Calculated properties

| compound | space group | theory | result |
|---|---|---|---|
| CsCl-type AgLi | Pm3̄m | SevenNet-0 (machine-learned potential) | cell volume (2 atoms) 32.29 Å³ |
| intermetallic BaZnSn | Cmcm | HSE06 | unit cell volume (12 atoms) 383.6 Å³ |
| Ga₅P₂As₂Sb | R3m | r²SCAN | volume of the conventional unit cell (hexagonal axes) 686.1 Å³; number of formula units Z 3 |
| strontium magnesium copper arsenide SrMgCu₂As₂ | P3̄m1 | PBEsol | unit cell volume 111.5 Å³; number of atoms in the cell 6 |
| intermetallic LaMoGa | Cmcm | r²SCAN | conventional cell volume 3728 Å³; number of formula units Z 52; volume per atom 23.90 Å³ |
| Ti2TaNbO8 | Immm | MACE-MPA-0 (machine-learned potential) | unit cell volume 275.7 Å³; number of atoms in the cell 24 |
| zinc indium nitride Zn₂InN | P3 | r²SCAN | volume of the conventional unit cell 1218 Å³; number of formula units Z 20 |
| ordered BeSe₀.₅S₀.₅ | P4̄m2 | PBEsol | cell volume V (4 atoms) 62.04 Å³ |
| MgMo3Co4Ge4 | I-42m | r2SCAN+rVV10 | unit cell volume 349.2 Å³; number of formula units Z 2 |
| CuAl2-type Ta2Ni | I4/mcm | LDA | unit cell volume 177.4 Å³; number of formula units Z 4 |
| BaPrMn2O5 | P4/mmm | r2SCAN+U | volume of the unit cell 123.4 Å³; number of formula units Z 1; volume per atom 13.71 Å³ |
| BaNb2O6 | C2221 | r²SCAN | cell volume (72 atoms) 992.9 Å³; volume per atom 13.79 Å³ |
| lithium vanadium selenide LiVSe₂ | R3̄m | PBEsol | cell volume V (hexagonal axes) 215.3 Å³; number of formula units Z 3 |
| ScInSnI6 | P312 | r2SCAN+rVV10 | conventional cell volume 374.8 Å³; number of atoms in the cell 9 |
| intermetallic RhCo | P6₃/mmc | MACE-MPA-0 (machine-learned potential) | cell volume V 51.77 Å³; number of atoms in the cell 4 |
| La₃SiO₂N₃ | Fmm2 | HSE06 | conventional cell volume (72 atoms) 1021 Å³ |
| ScGeSe | P4/nmm | r²SCAN | unit cell volume 117.7 Å³; number of atoms in the cell 6 |
| strontium tin germanide SrSnGe | Cmcm | r²SCAN | unit-cell volume (12 atoms) 355.6 Å³; volume per atom 29.63 Å³ |
| copper mercury indium telluride CuHg₂InTe₄ | Cm | MACE-MPA-0 (machine-learned potential) | cell volume 545.2 Å³; number of formula units Z 2 |
| intermetallic IrCu₃Al₂ | Cmmm | r²SCAN | conventional cell volume (Z = 2) 154.6 Å³ |
| Ga₄Al₂In₂Te₃SeS₄ | Cm | rev-vdW-DF2 | unit-cell volume 854.2 Å³; number of formula units Z 2; volume per atom 26.70 Å³ |
| intermetallic La₃Mg₂Ga | Cmmm | r²SCAN | unit cell volume (Z = 2) 357.6 Å³ |
| TlAgPuS3 | Cmcm | r²SCAN | volume of the conventional unit cell 598.6 Å³; number of formula units Z 4 |
| pyrochlore Cd₂Nb₂O₇ | - | r2SCAN+rVV10 | unit-cell volume 1111 Å³; number of formula units Z 8 |